First-principles data

Compound; Space group; System; Method; Cleavage energy [J/m²]
HfSbS4; C2/m; sheet, 2 layers; rVV10; 0.38
orthorhombic Cr2Se2ClI; Pmm2, No. 25; freestanding sheet, 1 layer; rVV10; 0.33
VCdI4; C2/m; sheet, 2 layers; HSE06+D3; 0.15
triclinic Si2Te2I; P-1, No. 2; freestanding sheet, 1 layer; rVV10; 0.26
rhombohedral RuI3; R-3, No. 148; freestanding sheet, 1 layer; optB88-vdW; 0.33
trigonal Ag2HfCl6; P-31m, No. 162; freestanding sheet, 3 layers; r2SCAN+rVV10; 0.20
TiSn2S2Se4; C2/m; sheet, 1 layer; rVV10; 0.37
SnO; Pca21; sheet, 2 layers; rVV10; 0.43
monoclinic HfTa2Se6; C2/m, No. 12; freestanding sheet, 2 layers; r2SCAN+D3(BJ); 0.45
kaolinite H4Al2Si2O9; -; freestanding sheet, 1 layer; HSE06+D3; 0.52
monoclinic HfVSnS6; Cm, No. 8; freestanding sheet, 1 layer; r2SCAN+rVV10; 0.30
Pt5Se7Te3; Cm; sheet, 1 layer; rVV10; 0.55